Computed values

Fe2 S5 Sb1 Sc1 [C2/m] by r2SCAN+rVV10 → magnetic moment 0.00 μB per formula unit
Zr3O [Im-3] by DFT (PBE) → total spin moment 0.00 μB/formula unit
Cd1 Cu2 Ga2 Hg3 Mg2 Te10 [C2] by r2SCAN+rVV10 → total spin moment per formula unit 0.00 μB
Mn1 Ni3 Sb2 [R-3m] by r2SCAN+rVV10 → magnetic moment 4.07 μB/formula unit
AlB2-type chromium diboride by DFT (r2SCAN) (remark: other calculations of this phase find no net moment) → M_tot 2.02 μB per formula unit
Ba2PtBi [Fm-3m] by DFT (r2SCAN) → total magnetic moment per formula unit 0.42 Bohr magnetons
F6 Li1 Os1 [R-3] by mBEEF (remark: other calculations of this phase find no net moment) → magnetic moment per formula unit 3.00 μB
LiSrCo4P4 [P4/mmm] by DFT (PBEsol) → net magnetic moment 0.00 μB/formula unit
Li2Tl3NpS6 [C2/m] by DFT (r2SCAN) → total magnetic moment per formula unit 0.00 Bohr magnetons
Al1 Na1 Te2 [I-42d] by hybrid DFT (HSE06) → total magnetic moment per formula unit 0.00 Bohr magnetons
BaCdHf7O16 [R3] by r2SCAN0 → total spin moment per formula unit 0.00 μB
Fe4 Ni2 Pt1 [Cmmm] by DFT (r2SCAN) → magnetic moment per formula unit 13.4 μB
F6 Pd1 Tl2 Zn1 [P4/mmm] by DFT (r2SCAN) → total spin moment 0.00 μB/formula unit
RbB2O3F [P-3] by DFT (r2SCAN) → magnetic moment 0.00 μB per formula unit
P2 Si3 [C2/m] by DFT (r2SCAN) → total magnetic moment 0.00 μB per formula unit
Bi1 O2 Tl1 [P4/nmm] by r2SCAN+rVV10 → total magnetic moment per formula unit 0.00 Bohr magnetons